Simulation summary

Calculations on KNaBe2F6 (space group C2/c) with DFT-r2SCAN yield an average electron effective mass of 0.61 mₑ.
With r2SCAN+rVV10, we obtain for Cs2FeTe2 (space group Ibam) an average electron effective mass of 11.00 mₑ.